DFT results

La₂NiSnO₆ (space group No. 148) / r2SCAN+U / E above hull 20 meV atom⁻¹ / crystallographic density D_x 7.12 g/cm^3 / formation energy with SOC -2.767 eV/atom
Ti₂Co₂In (space group No. 65), neutral In vacancy, at the In-rich extreme / DFT-r2SCAN / formation energy 2.24 eV
HfTa₂B₆ (space group No. 191) / DFT-r2SCAN / abs. cross section per particle volume (small sphere in water, 400–700 nm) 22 μm²/μm³ / abs. cross section per particle volume (small sphere in water, 700–1350 nm) 3.3 μm²/μm³
Co3As (space group Pm-3n) / PBEsol+SOC / density of states within about 0.2 eV of the Fermi energy 1.542 states/eV per atom / maximum local spin moment 1.356 Bohr magnetons / highest atom-resolved orbital moment m_L in absolute value 0.077 Bohr magnetons
Ba₉Nb₂O(CN₂)N₈ (space group No. 2) / DFT-r2SCAN / calculated minimum vertical gap between the valence and conduction bands 2.16 eV
SmScO3 (space group Pnma) / r2SCAN+rVV10 / elastic stiffness c33 300 GPa / elastic stiffness c44 90.1 GPa / elastic stiffness c66 110 GPa
beta-cobalt(III) oxyhydroxide / r2SCAN+U / B_0 235 GPa
TaCoRh (space group No. 12) / DFT-r2SCAN / density of states within about 0.2 eV of the Fermi energy 0.689 states/eV per atom